DFT results

According to r2SCAN meta-GGA, Rb4GaBr5 (I4) has a m_e* of 0.74 m_0.
According to rSCAN, W2Mo2Se3Te5 (P3m1) (biaxially strained by -1.5% in the (0001) plane) has a m_e* of 0.52 m_0.